Computed values

orthorhombic F6 Ga1 In1 Mg1 (Pnma, #62) by r²SCAN → hole self-trapping energy 1.94 eV, depth of the self-trapped hole's level 3.73 eV
orthorhombic Al1 Lu1 O3 (Pnma, #62) by r²SCAN → hole self-trapping energy 0.47 eV, depth of the self-trapped hole's level 1.45 eV